According to DFT-r2SCAN, the (011) surface of SiTe2O8 [P-1] has a surface energy of 1.09 J/m².

According to DFT-r2SCAN, the (021) surface plane of monoclinic K3TlSc2S6 [No. 12] has a surface energy of 0.42 J/m².

At the DFT-r2SCAN level, the (010) surface plane of orthorhombic HfSb [No. 63] shows a surface energy of 0.62 J/m².

At the DFT-r2SCAN level, the (023) surface plane of orthorhombic MnV2O5 [No. 63] shows a surface energy of 0.83 J/m².

According to DFT-r2SCAN, the (10-10) surface plane of trigonal PdFeTe2 [No. 164] (10.3-Å-thick slab) has a surface energy of 0.44 J/m².

According to DFT-r2SCAN, the (100) surface plane of orthorhombic Ba4In6O13 [No. 45] (terminated by half a plane of O, with O beneath) has a surface energy of 0.94 J/m².

According to DFT-r2SCAN, the (110) surface of GdRu2B2 [Fddd] has a surface energy of 2.01 J/m².

At the DFT-r2SCAN level, the (100) surface plane of tetragonal LiSr4Si4N8F [No. 104] (SrSi-terminated, with N beneath) shows a surface energy of 2.84 J/m².

At the PET-OMat-S (machine-learned potential) level, the (110) surface plane of triclinic BaAs2Te2Se6 [No. 2] (4.3-Å-thick slab) shows a surface energy of 0.12 J/m².

At the r2SCAN+rVV10 level, the (310) surface plane of orthorhombic CaNiCo2O6 [No. 63] (spin-paired calculation) shows a surface energy of 1.74 J/m².

According to DFT-r2SCAN, the (001) surface plane of monoclinic BaTe4O9 [No. 15] has a surface energy of 0.49 J/m².

At the DFT-r2SCAN level, the (001) surface plane of tetragonal SrRu2Ge2 [No. 139] (terminated by half a plane of Sr, with Ge beneath) shows a surface energy of 1.02 J/m².

According to DFT-r2SCAN, the (100) surface plane of orthorhombic CaCo2Ga3 [No. 63] (terminated by half a plane of CaGa, with Ga beneath) has a surface energy of 1.20 J/m².

At the DFT-r2SCAN level, the (010) surface plane of monoclinic Cd30SnSe21S11 [No. 8] shows a surface energy of 0.40 J/m².

According to DFT-r2SCAN, the (001) surface plane of tetragonal CuIn5S8 [No. 111] (remark: may be polar) has a surface energy of 0.38 J/m².

At the r2SCAN+rVV10 level, the (101) surface plane of tetragonal BeCdSn2P4 [No. 82] (remark: may be polar) shows a surface energy of 1.04 J/m².

According to DFT-r2SCAN, the (001) surface plane of triclinic YBiSc2(BO3)4 [No. 1] has a surface energy of 0.80 J/m².

According to r2SCAN+rVV10, the (10-1) surface plane of monoclinic Sr2SiS4 [No. 11] has a surface energy of 0.44 J/m².

At the BEEF-vdW level, the (100) surface of PdAu3In2 [C2/m] (5.9 Å film) (remark: doubtful: it includes the strain energy of another functional's geometry) shows a surface energy of 0.69 J/m².

At the DFT-r2SCAN level, the (110) surface of CuBiSF2 [Cmcm] (7.3 Å film) shows a surface energy of 0.26 J/m².

According to r2SCAN+rVV10, the (010) surface of CsWS3 [Immm] has a surface energy of 0.23 J/m².

At the r2SCAN+rVV10 level, the (211) surface plane of tetragonal Ba4Pt2Bi [No. 122] shows a surface energy of 0.54 J/m².

According to r2SCAN+rVV10, the (001) surface of Ba8Bi4O17 [Cm] (remark: may be polar) has a surface energy of 0.99 J/m².

At the DFT-r2SCAN level, the (103) surface plane of tetragonal Ba2TaO4 [No. 139] (terminated by half a plane of O, with O and Ba beneath) shows a surface energy of 0.86 J/m².